First-principles data

DFT (LDA) predicts that trigonal Ga2YN3 in P3m1, trigonal has a unit cell volume of 78.93 Å³, a number of atoms in the cell of 6 and a volume per atom of 13.15 Å³.
DFT (r2SCAN) gives cubic Cu3SbS4 in I-43m, cubic a unit cell volume of 287.2 Å³ and a number of formula units Z of 2.
DFT-PBEsol gives orthorhombic Au3K2 in Immm, orthorhombic a unit cell volume (10 atoms) of 262.5 Å³.
r2SCANh predicts that tetragonal Cu2WS4 (copper tungsten sulfide) in P-42c, tetragonal has a unit cell volume (Z = 2) of 320.0 Å³.